First-principles data

Cl on S's site in CsSCN (Pnma) was studied in r²SCAN+rVV10 with HSE06 band edges, where its (+/−) defect level above the top of the valence band equals 1.62 eV and its (+/−) defect level below the bottom of the conduction band equals 3.83 eV. Ti₄VZn₅ (Pmmm, No. 47) was studied in r²SCAN, where its average Bader charge of Ti equals 1.00 e, its average Bader charge of V equals 0.58 e and its average Bader charge of Zn equals -0.92 e. Within r²SCAN, MgAg₁₄Sn (P4/mmm, No. 123) is found to have a shear modulus of elasticity of 27.6 GPa, a Young's modulus of elasticity of 75.7 GPa, a Poisson's ratio ν of 0.37, a D_calc of 9.70 g/cm³, a bulk modulus B of 96.3 GPa and a Ranganathan–Ostoja-Starzewski anisotropy index of 1.6. Within r²SCAN, WN (Pm-3m) is found to have a calculated E_gap of 0.0 eV.